With r²SCAN, we obtain for LaPd2In2 (P21/m) an energy above hull of 28 meV/atom, a cohesive energy of 4.16 eV/atom, a states at Fermi level of 0.51 per eV per atom, an unenhanced Sommerfeld coefficient of 6.05 mJ/(mol K²) and a density of 8.40 g/cm³.

Calculations on Ir4Ge3 (P21/m) with PET-MAD, harmonic, at constant volume, on a structure that the potential relaxed and DFT didn't yield a harmonic heat capacity at 298 K by a learned potential of 166.6 J/(mol K).

Calculations on the barium palladium phosphide BaPdP₂ (Cmcm) with PBEsol+DMFT yield an electronic heat capacity coefficient γ of 2.656 mJ/(mol K²).

With r²SCAN+rVV10, we obtain for amorphous La59Hf31Zr5Te5 oxide (remark: a learned potential made the glass) a vibrational entropy at 300 K of 2.91 k_B per atom and a zero-point energy of 56.0 meV/atom.